Calculated properties

Task: estimate the DFT (r2SCAN) result for hexagonal HfTi5Al3 (P6_3/mcm, no. 193).
Answer: modulus of rigidity 72.7 GPa, Young modulus 180 GPa, Poisson ratio 0.23, ρ 5.38 g/cc, bulk modulus of elasticity 112 GPa and A^U 0.16

Task: estimate the r²SCAN+rVV10 result for C8H2CdCl2O4 (P21/c).
Answer: modulus of rigidity 8.3 GPa, Young modulus 21.3 GPa, Poisson ratio 0.28, ρ 2.67 g/cc, bulk modulus of elasticity 14.3 GPa and A^U 2.6

Q: What does DFT (r2SCAN) give for ScHf2TiP4 (P2/m)?
A: The modulus of rigidity is 85.1 GPa, the Young modulus is 207 GPa, the Poisson ratio is 0.22, the ρ is 6.80 g/cc, the bulk modulus of elasticity is 123 GPa and the A^U is 0.79.

In the lab, NaNO (phase not stated) shows a density of 2.466 g/cm³ (303 K).
Task: estimate the DFT (r2SCAN) result for monoclinic NaNO (P2_1/c, no. 14).
Answer: modulus of rigidity 21.9 GPa, Young modulus 56.6 GPa, Poisson ratio 0.29, ρ 2.54 g/cc, bulk modulus of elasticity 43.5 GPa and A^U 0.89

Task: estimate the r²SCAN+U result for monoclinic Zn3V9O16 (C2, no. 5).
Answer: modulus of rigidity 68.2 GPa, Young modulus 183 GPa, Poisson ratio 0.34, ρ 5.06 g/cc, bulk modulus of elasticity 190 GPa and A^U 0.14

Q: What does DFT (r2SCAN) give for tetragonal Y5Zn (P4/mmm, no. 123)?
A: The modulus of rigidity is 27.5 GPa, the Young modulus is 68.5 GPa, the Poisson ratio is 0.24, the ρ is 4.72 g/cc, the bulk modulus of elasticity is 44.7 GPa and the A^U is 0.86.

Q: What does r²SCAN+U give for monoclinic Co3(P2O7)2 (P2_1/c, no. 14)?
A: The modulus of rigidity is 51.0 GPa, the Young modulus is 122 GPa, the Poisson ratio is 0.20, the ρ is 3.57 g/cc, the bulk modulus of elasticity is 65.6 GPa and the A^U is 0.40.

Q: What does DFT (r2SCAN) give for BaPd3Al5 (Cmcm)?
A: The modulus of rigidity is 38.9 GPa, the Young modulus is 102 GPa, the Poisson ratio is 0.31, the ρ is 5.62 g/cc, the bulk modulus of elasticity is 91.4 GPa and the A^U is 0.39.

Task: estimate the DFT (r2SCAN) result for Ti5MoC2N4 (P-3m1).
Answer: modulus of rigidity 208 GPa and Young modulus 506 GPa

Q: What does DFT (r2SCAN) give for trigonal LiSrRhF6 (P312, no. 149)?
A: The modulus of rigidity is 23.6 GPa, the Young modulus is 62.8 GPa, the Poisson ratio is 0.33, the ρ is 4.16 g/cc, the bulk modulus of elasticity is 62.3 GPa and the A^U is 1.7.

Task: estimate the DFT (r2SCAN) result for tetragonal MgMnIr4Ga2 (P4/mmm, no. 123).
Answer: modulus of rigidity 112 GPa, Young modulus 287 GPa, Poisson ratio 0.29, ρ 14.7 g/cc, bulk modulus of elasticity 223 GPa and A^U 0.29

Task: estimate the DFT (r2SCAN) result for tetragonal TiPdPtZn (I-4m2, no. 119).
Answer: modulus of rigidity 69.4 GPa, Young modulus 186 GPa, Poisson ratio 0.34, ρ 11.8 g/cc, bulk modulus of elasticity 192 GPa and A^U 1.6

Task: estimate the DFT (r2SCAN) result for Cu6MnTaS8 (P-4m2).
Answer: modulus of rigidity 25.4 GPa, Young modulus 63.7 GPa, Poisson ratio 0.25, ρ 4.49 g/cc, bulk modulus of elasticity 43.2 GPa and A^U 0.49

Task: estimate the r²SCAN+U result for monoclinic LiTi2O4 (C2/m, no. 12).
Answer: modulus of rigidity 68.2 GPa, Young modulus 178 GPa, Poisson ratio 0.30, ρ 3.66 g/cc, bulk modulus of elasticity 151 GPa and A^U 0.97

Q: What does DFT (r2SCAN) give for hexagonal LuNiPb (P-62m, no. 189)?
A: The modulus of rigidity is 49.1 GPa, the Young modulus is 126 GPa, the Poisson ratio is 0.28, the ρ is 12.3 g/cc, the bulk modulus of elasticity is 97.0 GPa and the A^U is 0.93.

Q: What does DFT (r2SCAN) give for tetragonal Sr5ZnGa4 (P4/mmm, no. 123)?
A: The modulus of rigidity is 22.8 GPa, the Young modulus is 55.4 GPa, the Poisson ratio is 0.22, the ρ is 4.44 g/cc, the bulk modulus of elasticity is 32.4 GPa and the A^U is 0.79.

Experimentally, IrSbS (tolovkite, P213) has a density of 10.5 g/cm³.
Task: estimate the DFT (r2SCAN) result for orthorhombic IrSbS (Pca2_1, no. 29).
Answer: modulus of rigidity 97.8 GPa, Young modulus 242 GPa, Poisson ratio 0.24, ρ 10.3 g/cc, bulk modulus of elasticity 153 GPa and A^U 0.21

Task: estimate the DFT (r2SCAN) result for tetragonal Zr4RhBi2 (I4/mcm, no. 140).
Answer: modulus of rigidity 49.4 GPa, Young modulus 125 GPa, Poisson ratio 0.26, ρ 8.78 g/cc, bulk modulus of elasticity 86.0 GPa and A^U 0.17

Task: estimate the r²SCAN+rVV10 result for triclinic C12H10Cl2N2O4Pd (P-1, no. 2).
Answer: modulus of rigidity 9.7 GPa, Young modulus 24.8 GPa, Poisson ratio 0.28, ρ 2.14 g/cc, bulk modulus of elasticity 12.0 GPa and A^U 33

Q: What does r²SCAN+rVV10 give for trigonal GeSi11C12 (P31m, no. 157)?
A: The modulus of rigidity is 197 GPa and the Young modulus is 459 GPa.

Task: estimate the r²SCAN+rVV10 result for tetragonal Ba2CuTe2F2 (P-4m2, no. 115).
Answer: modulus of rigidity 24.2 GPa, Young modulus 62.3 GPa, Poisson ratio 0.29, ρ 6.01 g/cc, bulk modulus of elasticity 46.9 GPa and A^U 1.2

Task: estimate the DFT (r2SCAN) result for monoclinic La2CoGeN (P2_1/m, no. 11).
Answer: modulus of rigidity 36.4 GPa, Young modulus 94.7 GPa, Poisson ratio 0.30, ρ 6.70 g/cc, bulk modulus of elasticity 79.0 GPa and A^U 0.14

Task: estimate the DFT (r2SCAN) result for tetragonal YIn2Sn (P4/mmm, no. 123).
Answer: modulus of rigidity 21.9 GPa, Young modulus 58.8 GPa, Poisson ratio 0.34, ρ 7.24 g/cc, bulk modulus of elasticity 61.7 GPa and A^U 0.08

Task: estimate the DFT (r2SCAN) result for tetragonal BaCa2Ti2O7 (I4/mmm, no. 139).
Answer: modulus of rigidity 96 GPa and Young modulus 239 GPa

Q: What does DFT (r2SCAN) give for MnNi7 (Fm-3m)?
A: The modulus of rigidity is 104 GPa and the Young modulus is 266 GPa.

Experiment gives CdTe (F-43m) a shear modulus of 14.2 GPa, a Young's modulus of 36.5 GPa (polycrystal, 298 K, hot-pressed), a Poisson's ratio of 0.4 and a density of 5.84 g/cm³. Experiment gives CdTe (cubic, F-43m) a bulk modulus of 42.4 GPa (298 K).
Q: What does r²SCAN+rVV10 give for hexagonal CdTe (P6_422, no. 181)?
A: The modulus of rigidity is 18.5 GPa, the Young modulus is 49.2 GPa, the Poisson ratio is 0.33, the ρ is 6.47 g/cc, the bulk modulus of elasticity is 47.8 GPa and the A^U is 0.07.

Task: estimate the DFT (r2SCAN) result for orthorhombic CaAlB3O7 (Cmme, no. 67).
Answer: modulus of rigidity 130 GPa and Young modulus 319 GPa

Q: What does r²SCAN+U give for monoclinic BaV4O9 (P2/c, no. 13)?
A: The modulus of rigidity is 52.5 GPa, the Young modulus is 132 GPa, the Poisson ratio is 0.25, the ρ is 4.79 g/cc, the bulk modulus of elasticity is 78.0 GPa and the A^U is 1.3.

Q: What does DFT (r2SCAN) give for rhombohedral PdTiS2 (R-3m, no. 166)?
A: The modulus of rigidity is 29.8 GPa, the Young modulus is 80.7 GPa, the Poisson ratio is 0.35, the ρ is 4.95 g/cc, the bulk modulus of elasticity is 77.7 GPa and the A^U is 4.5.

Q: What does DFT (r2SCAN) give for HfW4C5 (P63/mmc)?
A: The modulus of rigidity is 264 GPa and the Young modulus is 639 GPa.

Q: What does DFT (r2SCAN) give for cubic LaYAuGa (F-43m, no. 216)?
A: The modulus of rigidity is 19.8 GPa, the Young modulus is 54.4 GPa, the Poisson ratio is 0.37, the ρ is 8.11 g/cc, the bulk modulus of elasticity is 70.8 GPa and the A^U is 0.07.

Q: What does DFT (r2SCAN) give for Mn3WS6 (R3)?
A: The modulus of rigidity is 31 GPa and the Young modulus is 79 GPa.